Computed values

Ag2GaAlTe4 (I-4) was studied in DFT-HSE06, where its theoretical bandgap equals 1.59 eV.
ZrTa2Mg (P4mm, No. 99) (on the lattice of MgHf2Zr) was studied in LAK, where its theoretical bandgap equals 0.00 eV.